According to r2SCAN meta-GGA, La₅Ir₂Pt₂ in Cmce has a mean net atomic charge of La from Bader analysis of 1.39 e, a mean net atomic charge of Ir from Bader analysis of -1.77 e and a mean net atomic charge of Pt from Bader analysis of -1.70 e.
At the r2SCAN+rVV10 level, BaZnSn₂F₈ in P-1 shows a dNN(Zn–F) of 1.93 angstrom, a dNN(Sn–F) of 2.18 angstrom and a dNN(Ba–F) of 2.67 angstrom.